crystal, symmetry, theory, conventional cell volume (Z = 4) [Å³]
La4BiAs2, Cmcm, r2SCAN+rVV10, 922.0